DFT results

[PBEsol+DMFT] MoNi2Si2 (I4/mmm): Sommerfeld coefficient γ = 3.570 mJ/(mol K²)